[Boltzmann equation in r²SCAN, with Cd's mass set to 65.4] CdZn4Te5 (space group I-4), temperature: 300, mass of: Cd, mass: 65.4: average lattice thermal conductivity at 300 K (BTE, r2SCAN) with the atomic mass of one element changed = 12.00 W m-1 K-1, largest eigenvalue of κ_lat (r2SCAN, phonon BTE, T = 300 K, one element's mass altered) = 12.19 W m-1 K-1, r2SCAN BTE phonon thermal conductivity κ_ph in the direction of poorest heat conduction at 300 K, with one element assigned a different mass = 11.62 W m-1 K-1, r2SCAN-BTE phonon thermal conductivity anisotropy factor (highest/lowest direction) at 300 K after changing the atomic mass of one element = 1.05, direction-averaged κ_L at 300 K without isotope scattering (r2SCAN phonon BTE, modified atomic mass for one element) = 12.28 W m-1 K-1, mean phonon Γ/ω at 300 K (r2SCAN BTE, atomic mass of one species altered) = 1.10 %